DFT results

Calculations on Fe3S4 (Fd-3m) with r2SCAN+rVV10 yield a net moment per formula unit of 2.28 μB.
Calculations on MnNiSn (Cmcm) with r2SCAN meta-GGA yield a total spin moment of 0.00 μB/formula unit.
With r2SCAN meta-GGA, we obtain for KSrNiSb (Pnma) a net moment of 0.00 μB/formula unit.
Calculations on PtSiS (Pc) with r2SCANh yield a total magnetic moment of 0.00 μB/formula unit.
Calculations on KMgMnF6 (Cccm) with r2SCAN+U yield a net magnetic moment of 0.00 μB/formula unit.
Calculations on β-CdUO4 with r2SCANh yield a net magnetic moment of 0.00 μB/formula unit.
Calculations on Li13Mg3 (Amm2) with r2SCAN+rVV10 yield a total magnetic moment per formula unit of 0.00 μB.
Calculations on KHf2S4 (Pmmn) with r2SCAN meta-GGA yield a magnetic moment of 0.00 μB/formula unit.